Computed values

Within r2SCAN meta-GGA, MgYIr2Ga2 (space group No. 164) is found to have a mean atomic volume of 17.6 Å3/atom.

Within HISS, LaCdGa (space group No. 194) is found to have a mean atomic volume of 25.7 Å3/atom.

HfZr2Ni3 (space group No. 123) was studied in HSEsol, where its mean atomic volume equals 15.7 Å3/atom.

Within EAM (force field), Ti2Al5 (space group No. 166) is found to have a mean atomic volume of 17.1 Å3/atom.

ordered Ga0.2Al0.8P0.8As0.2 (space group No. 160) was studied in PET-MAD-S 1.6 (machine-learned potential), where its mean atomic volume equals 20.9 Å3/atom.

Zr2Nb2CoIrSi4 (space group No. 21) was studied in HSE12s (remark: doubtful), where its mean atomic volume equals 16.4 Å3/atom.

Within HSE12, Sr2Pd3ZnGe4 (space group No. 115) is found to have a mean atomic volume of 19.8 Å3/atom.

Sr7W4O19 (space group No. 12) was studied in r2SCAN meta-GGA, where its mean atomic volume equals 13.2 Å3/atom.